First-principles data

crystal; space group; case; functional; result
TaMoS2Se2; -; freestanding sheet, uniaxial strain ε_xx = +2%, x ∥ shortest lattice vector; WC; density of states N(E) averaged over approximately E_F ± 0.2 eV 0.510 states/eV per atom
V3PtN; Pm-3m, no. 221; -; DFT (r2SCAN); "density of states N(E) averaged over approximately E_F ± 0.2 eV 0.898 states/eV per atom; Hill shear modulus 121.9 GPa; aggregate Young's modulus Y (VRH) 317.6 GPa; single-crystal elastic constant C11 448.2 GPa; single-crystal elastic constant C12 177.9 GPa; single-crystal elastic constant C44 113.8 GPa"